Calculated properties

Q: What does r2SCAN meta-GGA give for Pd$_{8}$Ge$_{2}$Sb (space group C2/m)?
A: The cell volume is 346.1 Å³ and the number of formula units Z is 2.

Task: estimate the GGA-PBEsol result for Sc$_{2}$InGa$_{3}$N$_{6}$ (space group P31m).
Answer: unit cell volume 155.9 Å³, number of formula units Z 1 and volume per atom 12.99 Å³

Q: What does r2SCAN meta-GGA give for SrSnP$_{2}$O$_{8}$ (space group C2/m)?
A: The volume of the unit cell (Z = 2) is 319.6 Å³.

Q: What does r2SCAN meta-GGA give for CoIr$_{2}$In$_{3}$ (space group P$\bar{3}$m1) (remark: doubtful)?
A: The volume of the conventional unit cell is 99.11 Å³ and the number of formula units Z is 1.

Q: What does PBE+D3(BJ) give for InAuBr$_{2}$ (space group P3m1)?
A: The volume of the unit cell is 231.8 Å³ and the number of atoms in the cell is 8.

Q: What does GGA-PBEsol give for LiTl2AlF6 (space group Fm-3m)?
A: The volume of the conventional unit cell (40 atoms) is 532.2 Å³.

Q: What does PET-MAD-S 1.6 (machine-learned potential) give for SrZrPt$_{4}$ (space group F$\bar{4}$3m)?
A: The cell volume (Z = 4) is 445.4 Å³ and the volume per atom is 18.56 Å³.

Task: estimate the MACE-MPA-0 (machine-learned potential) result for InTaO4 (space group C2).
Answer: unit-cell volume (48 atoms) 601.1 Å³